Calculated properties

Formula	Space group	Method	Constant-volume heat capacity at 50 K [J/(mol K)]	Constant-volume heat capacity at 100 K [J/(mol K)]	Constant-volume heat capacity at 200 K [J/(mol K)]	Constant-volume heat capacity at 298 K [J/(mol K)]	Constant-volume heat capacity at 600 K [J/(mol K)]	Constant-volume heat capacity at 1000 K [J/(mol K)]
Zr3In	Pm-3m	r²SCAN	34.4	72.4	91.6	96.0	98.8	99.6